Q: What does HSE06 with spin-orbit coupling give for PbYBiZrO$_6$ [Pc]?
A: The HSE06 band gap including spin-orbit coupling is 2.49 eV, the VB-edge spin splitting Δ$_v$ from HSE06 is 8 meV, the HSE06 spin-splitting energy ΔE at the CBM is 249 meV, the HSE06 k-linear spin-splitting coefficient at the CBM is 1.35 eV Å, the Rashba-like share of the spin pattern at the bottom of the conduction band (HSE06 hybrid functional) is 100 % and the uniaxial spin fraction at the CB edge (HSE06) is 51 %.